Simulation summary

TaNbSi2N6 [P2_1/c, no. 14]
functional: r2SCAN
volume of the unit cell: 444.0 Å³
number of formula units Z: 4
volume per atom: 11.10 Å³

stannite Cu2HgGeS4 [I-42m]
functional: r2SCAN
unit cell volume (Z = 2): 318.3 Å³